{"compound": "Na2FeRhO4", "space_group": "P2/m", "method": "HSE06 hybrid DFT", "calculated least direct gap [eV]": 2.33}
{"compound": "Bi₃InSn₂Se₈(20-1) surface", "space_group": "C2/m", "system": "top layer half a plane of Bi, then Sn", "method": "r²SCAN+rVV10", "tensile surface stress averaged over directions [N/m]": 0.3}